First-principles data

compound; symmetry; theory; mean imaginary dielectric constant ε₂ due to interband transitions at wavelengths of 800 to 2500 nm
CaAu3; P63/mmc; r²SCAN; 41
YTa6C3S6; C2/m, #12; r²SCAN; 11
Y8PtSe4S3; R-3m, #166; r²SCAN; 26
CaMgAu5; I-4m2, #119; r²SCAN; 40
Pd8GaSn2; Immm, #71; r²SCAN; 29
Ba2MgZnSb4; I-4m2, #119; r2SCAN+rVV10; 5.4
BaGd2Mn2O7; P42/mnm; r2SCAN+U; 5.3
LuFe4Al8; I4/mmm, #139; r²SCAN; 33
LaIrPtP2; P4/nmm; r²SCAN; 23
Th2Zn17-type Sm2Zn17; -; r²SCAN; 46
Sc2Rh5GeB2; P4/mbm, #127; r²SCAN; 33
LaZrIr2Al; I-4m2, #119; r²SCAN; 34